Calculated properties

Q: What does PBEsol give for AgZn2InO4 (I-42m) (-1% uniaxial strain along [110])?
A: The volume per atom is 13.6 Å3/atom.

Task: estimate the LDA result for the (001) surface of IrPt (I41/amd) (7.8 Å film).
Answer: electron work function 5.68 eV

Task: estimate the r²SCAN result for a (110)-oriented chalcopyrite silver gallium ditelluride surface (remark: on (110), C next to Ga, H to Ga and Te).
Answer: activation barrier E<sub>a</sub> for CH<sub>4</sub>(ads) dissociation calculated with the r2SCAN functional 1.95 eV, E<sub>a</sub>(CH<sub>4</sub>(g) dissociative adsorption, r2SCAN) 1.873 eV and r2SCAN saddle-point energy for CH<sub>4</sub> dissociation 1.87 eV

Q: What does r²SCAN give for Ag2ZnF5 (Cc)?
A: The fully spin-polarised energy range at the top of the valence band is 0.19 eV and the CBM offset between the two spin channels is 2.02 eV.

Task: estimate the linear response in r2SCAN result for Al<sub>3</sub>Au<sub>7</sub>Ca<sub>2</sub> (P2/m).
Answer: EPC constant λ 0.88

Q: What does r2SCAN+U give for Au<sub>2</sub>InNiO<sub>6</sub> (C2/c)?
A: The E above hull is 59 meV/atom, the theoretical density is 9.29 g/cm^3 and the formation enthalpy with spin-orbit coupling is -0.830 eV per atom.

Task: estimate the r2SCAN + SOC result for electrons in RuP3 (P-1) (remark: The undoped crystal's own electrons and holes change the coefficient by 10 μV/K or more up to 10¹⁸ per cm³ at 900 K, and the second set's often at heavier doping and lower temperature too. Those values hang on the gap, and on giving electrons and holes the same relaxation time. r2SCAN usually makes a gap too narrow. HSE06 gives these bands a gap of 1.91 eV).
Answer: S at carrier concentration 1e+18 cm⁻³ and T = 300 K -538 uV/K, S at carrier concentration 1e+19 cm⁻³ and T = 300 K -342 uV/K, S at carrier concentration 1e+20 cm⁻³ and T = 300 K -163 uV/K and S at carrier concentration 1e+21 cm⁻³ and T = 300 K -56 uV/K

Q: What does r2SCAN + SOC give for Ge4SeS3 (P-1) (remark: The undoped crystal's own electrons and holes change the coefficient by 10 μV/K or more up to 10¹⁸ per cm³ at 900 K, and the second set's often at heavier doping and lower temperature too. Those values hang on the gap, and on giving electrons and holes the same relaxation time. r2SCAN usually makes a gap too narrow. HSE06 gives these bands a gap of 1.60 eV)?
A: The intrinsic electrical conductivity in the most conductive direction divided by the relaxation time at 600 K is 8.5e-05 ×10¹⁸ per Ω m s, the intrinsic electrical conductivity in the most conductive direction divided by the relaxation time at 900 K is 0.0095 ×10¹⁸ per Ω m s, the relaxation-time-normalized conductivity at 600 K (undoped, second-highest principal value) is 3.7e-05 ×10¹⁸ per Ω m s, the relaxation-time-normalized conductivity at 900 K (undoped, second-highest principal value) is 0.0047 ×10¹⁸ per Ω m s, the undoped σ/τ along the least conducting axis at 600 K is 2.7e-05 ×10¹⁸ per Ω m s and the undoped σ/τ along the least conducting axis at 900 K is 0.0038 ×10¹⁸ per Ω m s.

Q: What does r2SCAN+rVV10 with HSE06 band edges give for R-3c Al2O3(0001) on Fm-3m SrF2(111)?
A: The valence band lineup (film measured from the substrate) is 2.28 eV and the conduction band lineup (film measured from the substrate) is 1.40 eV.

Task: estimate the r²SCAN result for PdPtTaTi (P4mm).
Answer: ε<sub>2</sub> at 3 eV excluding the intraband (Drude) term 18 and ε<sub>2</sub> at 5 eV excluding the intraband (Drude) term 12

Task: estimate the r²SCAN result for DyIr2B2 (Fddd, orthorhombic).
Answer: elastic constant C<sub>11</sub> 229 GPa, elastic constant C<sub>12</sub> 169 GPa, elastic constant C<sub>13</sub> 218 GPa, elastic constant C<sub>22</sub> 353 GPa, elastic constant C<sub>23</sub> 145 GPa and elastic constant C<sub>33</sub> 267 GPa

Task: estimate the r2SCAN+rVV10 result for Cl<sub>6</sub>CuRb<sub>2</sub>Sc (Fm-3m).
Answer: conduction-band effective mass 7.70 m_e